Computed values

Sr4Bi2S (space group No. 64) / r²SCAN+rVV10 shifted to the HSE06 gap / theoretical absorption threshold measured from the band-gap energy: 0.17 eV / photon energy at which the direct absorption coefficient reaches 10 μm⁻¹: 1.83 eV / direct absorption coefficient at 589 nm: 24 per μm / η_max of an ideal 0.5 μm thick solar cell (direct transitions only): 27.4 %
K2SnSeS (space group No. 11) / r²SCAN+rVV10 shifted to the HSE06 gap / theoretical absorption threshold measured from the band-gap energy: 0.18 eV / photon energy at which the direct absorption coefficient reaches 10 μm⁻¹: 2.97 eV / direct absorption coefficient at 589 nm: 1.2 per μm / η_max of an ideal 0.5 μm thick solar cell (direct transitions only): 18.1 %
Li4Ce3YSe8 (space group No. 166) / r²SCAN shifted to the HSE06 gap / theoretical absorption threshold measured from the band-gap energy: 0.14 eV / photon energy at which the direct absorption coefficient reaches 10 μm⁻¹: 4.48 eV / direct absorption coefficient at 589 nm: 0.00 per μm / η_max of an ideal 0.5 μm thick solar cell (direct transitions only): 9.8 %
Ca5As3H (space group No. 193) / r²SCAN shifted to the HSE06 gap / theoretical absorption threshold measured from the band-gap energy: 0.55 eV / photon energy at which the direct absorption coefficient reaches 10 μm⁻¹: 2.45 eV / direct absorption coefficient at 589 nm: 4.8 per μm / η_max of an ideal 0.5 μm thick solar cell (direct transitions only): 20.8 %
V2O2F3 (space group No. 9) / r²SCAN+U shifted to the HSE06 gap / theoretical absorption threshold measured from the band-gap energy: 0.01 eV / photon energy at which the direct absorption coefficient reaches 10 μm⁻¹: 2.25 eV / direct absorption coefficient at 589 nm: 0.00 per μm / η_max of an ideal 0.5 μm thick solar cell (direct transitions only): 20.1 %
CuScS2 (space group No. 62) / r²SCAN shifted to the HSE06 gap / theoretical absorption threshold measured from the band-gap energy: 0.36 eV / photon energy at which the direct absorption coefficient reaches 10 μm⁻¹: 2.75 eV / direct absorption coefficient at 589 nm: 0.00 per μm / η_max of an ideal 0.5 μm thick solar cell (direct transitions only): 9.9 %
Na2Ge3P3 (space group No. 12) / r²SCAN shifted to the HSE06 gap / theoretical absorption threshold measured from the band-gap energy: 0.58 eV / photon energy at which the direct absorption coefficient reaches 10 μm⁻¹: 2.72 eV / direct absorption coefficient at 589 nm: 0.27 per μm / η_max of an ideal 0.5 μm thick solar cell (direct transitions only): 13.3 %
MgAl2B28 (space group P1) / r²SCAN shifted to the HSE06 gap / theoretical absorption threshold measured from the band-gap energy: 0.48 eV / photon energy at which the direct absorption coefficient reaches 10 μm⁻¹: 3.24 eV / direct absorption coefficient at 589 nm: 3.3 per μm / η_max of an ideal 0.5 μm thick solar cell (direct transitions only): 20.6 %
Na2NpSnSe4 (space group No. 10) / r²SCAN+rVV10 shifted to the HSE06 gap / theoretical absorption threshold measured from the band-gap energy: 0.07 eV / direct absorption coefficient at 589 nm: 7.8 per μm / η_max of an ideal 0.5 μm thick solar cell (direct transitions only): 27.2 %
K2Co2PaO6 (space group P1) / r²SCAN+U shifted to the HSE06 gap / theoretical absorption threshold measured from the band-gap energy: 0.63 eV / photon energy at which the direct absorption coefficient reaches 10 μm⁻¹: 3.36 eV / direct absorption coefficient at 589 nm: 0.00 per μm / η_max of an ideal 0.5 μm thick solar cell (direct transitions only): 4.1 %
In2AlCrS6 (space group No. 15) / r²SCAN shifted to the HSE06 gap / theoretical absorption threshold measured from the band-gap energy: 0.35 eV / photon energy at which the direct absorption coefficient reaches 10 μm⁻¹: 2.93 eV / direct absorption coefficient at 589 nm: 0.00 per μm / η_max of an ideal 0.5 μm thick solar cell (direct transitions only): 10.8 %
Na2CePrSe4 (space group P2/m) / r²SCAN+rVV10 shifted to the HSE06 gap (remark: 4f levels left out) / theoretical absorption threshold measured from the band-gap energy: 0.19 eV / photon energy at which the direct absorption coefficient reaches 10 μm⁻¹: 4.74 eV / direct absorption coefficient at 589 nm: 0.00 per μm / η_max of an ideal 0.5 μm thick solar cell (direct transitions only): 4.6 %
YMn3(BO3)4 (space group No. 146) / r²SCAN+U shifted to the HSE06 gap / theoretical absorption threshold measured from the band-gap energy: 0.25 eV / photon energy at which the direct absorption coefficient reaches 10 μm⁻¹: 2.94 eV / direct absorption coefficient at 589 nm: 0.00 per μm / η_max of an ideal 0.5 μm thick solar cell (direct transitions only): 7.3 %
Ag3I2Cl (space group No. 156) / r²SCAN+rVV10 shifted to the HSE06 gap / theoretical absorption threshold measured from the band-gap energy: 0.05 eV / photon energy at which the direct absorption coefficient reaches 10 μm⁻¹: 3.98 eV / direct absorption coefficient at 589 nm: 0.00 per μm / η_max of an ideal 0.5 μm thick solar cell (direct transitions only): 17.1 %
IrF4 (space group No. 14) / r²SCAN+rVV10 shifted to the HSE06 gap / theoretical absorption threshold measured from the band-gap energy: 0.00 eV / photon energy at which the direct absorption coefficient reaches 10 μm⁻¹: 2.05 eV / η_max of an ideal 0.5 μm thick solar cell (direct transitions only): 16.7 %
KCoHfS3 (space group No. 11) / r²SCAN shifted to the HSE06 gap / theoretical absorption threshold measured from the band-gap energy: 0.12 eV / photon energy at which the direct absorption coefficient reaches 10 μm⁻¹: 1.94 eV / direct absorption coefficient at 589 nm: 7.5 per μm / η_max of an ideal 0.5 μm thick solar cell (direct transitions only): 29.2 %